Calculated properties

formula, symmetry, method, remark, result
β-MgCl₂, No. 164, r2SCAN+rVV10, -, magnetic moment per formula unit 0.00 μB
CaCrF₆, No. 148, HISS, doubtful: it relaxed to a cell whose proportions differ from the given one's by over 8%, magnetic moment 2.0 μB per formula unit
SrTi₂V₂O₉, No. 1, PBE+U, another spin order may be lower, magnetic moment per formula unit 2.00 μB
NdN, No. 225, r2SCAN, 4f moments left out, net magnetic moment per formula unit 0.00 μB
Gd₂Li₂In, No. 127, HSE06, another spin order may be lower, magnetic moment 16.49 μB/formula unit
Ti₂CN, No. 166, optB86b-vdW, -, net magnetic moment per formula unit 0.00 μB
brunogeierite (GeFe₂O₄), -, r2SCAN, other calculations of this phase find no net moment, net moment 8.00 μB/formula unit
MnNi₆In, No. 123, PBEsol, -, net moment 5.01 μB per formula unit
WIr, No. 63, PBE, -, total spin moment 0.00 μB/formula unit
ZrTiCuAu₃, No. 44, r2SCAN, another spin order may be lower, net moment 0.97 μB/formula unit
Th₂SiN₄, No. 70, r2SCAN, -, net moment 0.00 μB per formula unit
Ba₃EuH₄Cl₄, No. 107, HSE06, another spin order may be lower, net moment 7.00 μB/formula unit
Ho5GaS4, I4/m, r2SCAN, 4f moments left out, net moment 0.00 μB per formula unit
LuCuB₅O₁₀, No. 72, r2SCAN+U, -, net moment 1.00 μB/formula unit
NaRu3Si2, P6/mmm, PBE, another spin order may be lower, total spin moment 1.58 μB per formula unit
MnS, No. 136, PBEsol+SOC, not the ground state, net magnetic moment 4.86 μB/formula unit
RhCo₃, No. 44, r2SCAN, another spin order may be lower, net magnetic moment per formula unit 6.33 μB
In₂MnMoO₆, No. 146, OFR2, another spin order may be lower, magnetic moment 7.00 μB per formula unit
RbKCrS3, C2/c, r2SCAN+rVV10, -, total magnetic moment per formula unit 2.00 μB
Hf₃Zr₃O₁₀Se₂, No. 7, r2SCAN, -, net magnetic moment per formula unit 0.00 μB
beta-MnB, -, r2SCAN, -, total spin moment per formula unit 2.1 μB
AgHgCdAlS₄, No. 82, r2SCAN+rVV10, -, magnetic moment per formula unit 0.00 μB
K₆Li₅TlBa₅Zn₆GeF₃₆, No. 8, r2SCAN, -, net magnetic moment 0.00 μB per formula unit
TlScS₂, No. 194, r2SCAN, -, magnetic moment 0.00 μB/formula unit
MgSc₂HfTe₆, No. 162, r2SCANh, -, total magnetic moment 0.00 μB/formula unit
D019 MgCd3, P63/mmc, r2SCAN, -, total spin moment per formula unit 0.00 μB
CsTl₃Cd₆Te₈, No. 164, r2SCAN+rVV10, -, net magnetic moment per formula unit 0.00 μB
V₂P₃, No. 12, r2SCAN, -, total spin moment 0.00 μB/formula unit
Ti₃Nb₂Sb, No. 25, r2SCAN, the magnetic order is undecided, total magnetic moment 0.00 μB per formula unit
Sn₃SeS₂, No. 14, r2SCAN, -, total magnetic moment 0.00 μB/formula unit
NiGeS, Pca21, r2SCAN, -, magnetic moment per formula unit 0.00 μB
In₇AlP₈, No. 216, r2SCAN, -, total magnetic moment 0.00 μB per formula unit